Simulation summary

r²SCAN+rVV10 gives AcGaS3 (space group C2/m) a hole mass (along b) of 0.70 m_e, a hole mass (at 3° from the normal to the ab plane) of 1.1 m_e and a hole mass (at 3° from a) of 1.6 m_e.

r²SCAN+rVV10 predicts that Rb2SeCl4 (space group I4/mmm, No. 139) has a hole mass (in the ab plane) of 9.6 m_e and a hole mass (along c) of 32 m_e.

r²SCAN gives Sr2AgGaF8 (space group C2/m) a hole mass (along a) of 2.1 m_e, a hole mass (normal to the ab plane) of 12 m_e and a hole mass (along b) of 45 m_e.

r²SCAN+rVV10 predicts that NbK3Br2Cl6 (space group C2/m, No. 12) has a hole mass (along b) of 3.8 m_e, a hole mass (along c) of 6.9 m_e and a hole mass (along a) of 8.6 m_e.

r²SCAN predicts that HfAs8O18 (space group C2/c) has a hole mass (at 20° from c) of 1.6 m_e, a hole mass (at 20° from the normal to the bc plane) of 2.5 m_e and a hole mass (along b) of 3.7 m_e.

r²SCAN gives TiCoTlS3 (space group P21/m, No. 11) a hole mass (at 2° from the normal to the bc plane) of 1.9 m_e, a hole mass (along b) of 2.3 m_e and a hole mass (at 2° from c) of 6.4 m_e.

r²SCAN gives Sr2PdSn2O8 (space group C2/m) a hole mass (at 3° from the normal to the bc plane) of 12 m_e, a hole mass (along b) of 14 m_e and a hole mass (at 3° from c) of 17 m_e.

r²SCAN+rVV10 predicts that C10H18O5 (space group C2, No. 5) has a hole mass (along b) of 40 m_e.